Simulation summary

Zr4BN [Cmmm, #65]
functional: DFT (r2SCAN)
unit cell volume (12 atoms): 209.0 Å³

BiLaO2Cl2 [Pmma, #51]
functional: r2SCANh
unit cell volume (Z = 2): 231.6 Å³

RuMnO4 [Pmmm]
functional: SevenNet-l3i5 (machine-learned potential)
unit cell volume: 124.7 Å³
number of atoms in the cell: 12
volume per atom: 10.39 Å³

NbRbN2 [Pbca, #61]
functional: DFT (r2SCAN)
unit cell volume: 1242 Å³
number of formula units Z: 16
volume per atom: 19.40 Å³

PdPtSe4 [C2/m, #12]
functional: r2SCAN+D3(BJ)
unit cell volume: 242.5 Å³
number of formula units Z: 2
volume per atom: 20.21 Å³

In4CuPt5 [Pmm2, #25]
functional: BEEF-vdW
unit cell volume: 190.2 Å³
number of atoms in the cell: 10
volume per atom: 19.02 Å³

Ag3Cu3Pt [Cmcm]
functional: PET-OMat-S (machine-learned potential)
unit cell volume: 417.9 Å³
number of atoms in the cell: 28
volume per atom: 14.92 Å³

IrRu [Pm-3m, #221]
functional: revPBE
unit cell volume (2 atoms): 29.83 Å³